r²SCAN run on Zr2FePd9 [P4/mmm] finished: modulus of elasticity in shear = 84.0 GPa, Young's modulus (Y) = 219 GPa, negative ratio of transverse to axial strain = 0.30, calculated density = 10.7 g/cc, inverse volume compressibility = 185 GPa, universal anisotropy index (5G_V/GR + KV/KR − 6) = 0.34